First-principles data

1. Y2NiGa (P4/mmm), on the lattice of Sc2NiGa: r²SCAN D(E) averaged from about 0.2 eV below to about 0.2 eV above E<sub>F</sub> 0.499 states/eV per atom, avg. Fermi velocity v<sub>F</sub> 4.547 10⁵ m/s
2. B8 aluminium arsenide, +1% uniaxial strain parallel to [0001]: GGA-PBEsol D(E) averaged from about 0.2 eV below to about 0.2 eV above E<sub>F</sub> 0.223 states/eV per atom, avg. Fermi velocity v<sub>F</sub> 6.238 10⁵ m/s, strain energy per atom 0.375 meV atom⁻¹, uniaxial tensile stress (negative in compression) 1.030 GPa
3. tetragonal barium antimonide Ba<sub>2</sub>Sb (No. 139), uniaxial ε_[110] = -1.5%, ε<sub>⊥</sub> = 0: r²SCAN (remark: doubtful) D(E) averaged from about 0.2 eV below to about 0.2 eV above E<sub>F</sub> 0.465 states/eV per atom
4. tetragonal Rh-Pd compound Rh<sub>5</sub>Pd (No. 123), (110)-oriented surface, thickness t = 3.8 Å: GGA-PBEsol D(E) averaged from about 0.2 eV below to about 0.2 eV above E<sub>F</sub> 2.275 states/eV per atom
5. cubic cesium sodium zinc fluoride Cs<sub>2</sub>NaZnF<sub>6</sub> (No. 225), under biaxial strain of +0.5% in the (111) plane: r2SCAN+SOC (remark: doubtful: the average over energy may be far from the value at the Fermi level itself, and can even change the other way) D(E) averaged from about 0.2 eV below to about 0.2 eV above E<sub>F</sub> 0.921 states/eV per atom
6. Ni3Sn-type Ni<sub>3</sub>In: r2SCAN+rVV10 D(E) averaged from about 0.2 eV below to about 0.2 eV above E<sub>F</sub> 0.839 states/eV per atom, DOS spin polarization near E<sub>F</sub> -60.91 %, largest single-site spin moment (m<sub>max</sub>) 0.322 μB
7. AgNi3N (Pm-3m), (001)-plane biaxial strain: -1.5%: DFT-LDA D(E) averaged from about 0.2 eV below to about 0.2 eV above E<sub>F</sub> 0.991 states/eV per atom, largest single-site spin moment (m<sub>max</sub>) 0.000 μB, strain energy per atom 6.492 meV atom⁻¹, half-trace of the in-plane stress tensor (compression negative) -6.773 GPa
8. rhombohedral Sc-Ag-Ni-Zn compound Sc<sub>4</sub>AgNi<sub>2</sub>Zn (No. 166): WC D(E) averaged from about 0.2 eV below to about 0.2 eV above E<sub>F</sub> 0.763 states/eV per atom